First-principles data

| Compound | Space group | Method | Unscreened plasma energy of free electrons [eV] | Least unscreened plasma energy over polarisations [eV] | Lowest plasmon [eV] | Plasmonic quality −ε1/ε2 at 633 nm | Sunlight absorbed by an opaque piece [%] | Daylight through a 10 nm film [%] |
|---|---|---|---|---|---|---|---|---|
| Ag₄Cu₂Ba₃ | #12 | r2SCAN | 3.84 | 3.15 | 7.66 | 0.55 | 44 | 40 |